[r2SCAN+rVV10] stannite Cu2MnSnSe4 (#121), under biaxial strain of -1% in the (001) plane: density of states within about 0.2 eV of the Fermi level = 0.046 states/eV per atom, spin polarisation near the Fermi level = 58.71 %, largest spin moment on one atom = 4.385 μB
[r2SCAN + SOC] Ba4Bi3SbO12 (#12), positive charge carriers (holes) (remark: The undoped crystal's own electrons and holes change the coefficient by 10 μV/K or more up to 10¹⁸ per cm³ at 900 K, and the second set's often at heavier doping and lower temperature too. Those values hang on the gap, and on giving electrons and holes the same relaxation time. r2SCAN usually makes a gap too narrow. HSE06 gives these bands a gap of 1.33 eV): highest power factor over relaxation time (300 K) = 24 ×10¹⁰ W/(m K² s), highest power factor over relaxation time (600 K) = 48 ×10¹⁰ W/(m K² s), highest power factor over relaxation time (900 K) = 61 ×10¹⁰ W/(m K² s)
[r²SCAN] TaRu3 (I4/mmm): interband ε2 (0.5 eV) = 134, interband ε2 (0.75 eV) = 77, interband ε2 (1 eV) = 63, interband ε2 (1.25 eV) = 41, interband ε2 (1.5 eV) = 37, interband ε2 (2 eV) = 31
[r2SCAN+rVV10] C26H30O19 (C2): electron density of states mass = 11 m_e, effective density of conduction states at 300 K = 8.7e+20 per cm³, distance to the next conduction band = 0.22 eV, hole mass = 20 m_e, hole density of states mass = 13 m_e, effective density of valence states at 300 K = 1.1e+21 per cm³
[MACE-MPA-0 (machine-learned potential)] ordered In0.4Al0.6As0.8Sb0.2 (#8): lowest optical phonon at the zone centre (negative if imaginary) = 48.87 cm⁻¹
[r²SCAN] MoFeP (#189): nearest neighbours (Fe–P) = 2.22 Å, nearest neighbours (Mo–P) = 2.43 Å
[LDA] InGaS3 (Cmc21): lowest optical phonon at the zone centre (negative if imaginary) = 42.71 cm⁻¹
[r2SCAN+U] ZnNiAl4O8 (#160): vibrational free energy (50 K) = 83 meV/atom, vibrational free energy (100 K) = 83 meV/atom, vibrational free energy (200 K) = 78 meV/atom, vibrational free energy (298 K) = 68 meV/atom, vibrational free energy (600 K) = 3 meV/atom, vibrational free energy (1000 K) = -136 meV/atom
[r2SCAN+rVV10 shifted to the HSE06 gap] Fr2TlSbI6 (#225): direct absorption at 589 nm = 24 per μm, efficiency of an ideal solar cell 0.5 μm thick by direct absorption = 29.6 %
[WC] Co (#166): calculated band gap = 0.00 eV; vs lab value: Co (P63/mmc): band gap = 0 eV (a metal, no gap)
[HSE06] Mg2ZnN2 (C2/m), (100) surface, 18.5 Å film: surface ionization energy = 4.95 eV
[r2SCAN+rVV10 shifted to the HSE06 gap] ordered Sr0.625Ca0.375Te (#166): refractive index at long wavelengths = 2.37, electronic permittivity = 5.62, refractive index at 589 nm = 2.54, birefringence at long wavelengths = 0.001, birefringence at 589 nm = 0.002, onset of direct absorption at 1 per μm = 3.22 eV
[r²SCAN] RuO(PO4) (#15): field gradient Vzz (Ru) = -13.3 ×10²¹ V/m², field gradient's asymmetry (Ru) = 0.07, quadrupole coupling size (Ru) = 148 MHz, highest NQR line (Ru) = 44.4 MHz, field gradient Vzz (P) = -1.09 ×10²¹ V/m², field gradient's asymmetry (P) = 0.74
[r²SCAN] Sr5YZn6 (#65): field gradient Vzz (Y) = 1.74 ×10²¹ V/m², field gradient's asymmetry (Y) = 0.15
[r2SCAN+U] MgVF4 (#65), temp. 300 K: lattice thermal conductivity within one 100 nm grain (a) = 11 W/(m K), lattice thermal conductivity within one 100 nm grain (b) = 10 W/(m K), lattice thermal conductivity within one 100 nm grain (c) = 17 W/(m K)
[PET-MAD-S 1.6 (machine-learned potential)] La3O4Br (#123): volume = 19.7 Å³/atom
[r2SCAN+rVV10] BeTe (110) (F-43m) covered by ZrO2 (110) (Fm-3m): work of separation = 0.791 J/m², shortest distance across = 1.48 Å, interface dipole = -0.882 eV
[PBE0] HfO2 (#29), Al_Hf–Sr_Hf (remark: the host may rearrange around Al_Hf–Sr_Hf(+3); the host may rearrange around Al_Hf(+1); the host may rearrange around Sr_Hf(+2)): binding energy (positive if they attract) (Al_Hf(+1) + Sr_Hf(+2) → Al_Hf–Sr_Hf(+3)) = 0.82 eV
[HSE06] PbSn2HgSe4 (#65) (remark: doubtful: it includes the strain energy of another functional's geometry): energy relative to the P2/m order = -4.659 meV/atom
[r²SCAN] Pd5GaSe (P4/mmm): energy of formation = -0.39 eV/atom
[r2SCAN+rVV10 with HSE06 band edges] Fm-3m NaF(100) on Pnnm OsAs2(101): valence offset (film less substrate) = -4.77 eV, conduction offset (film less substrate) = 2.81 eV
[HSE06] LiHSO4 (#14), (010) face, outermost layer LiO, subsurface O, from the bulk band edges: surface ionization energy = 8.76 eV
[r²SCAN] TiMo2GaC2 (P63/mmc): shear modulus = 137 GPa, Young's modulus = 345 GPa, Poisson ratio = 0.26, density = 7.68 g/cm³, hydrostatic bulk modulus = 237 GPa, universal anisotropy index = 0.08
[HSE06] K3ScU2O9 (#164): calculated least direct gap = 3.72 eV, calculated band gap with spin-orbit coupling = 3.29 eV, calculated least direct gap with spin-orbit coupling = 3.36 eV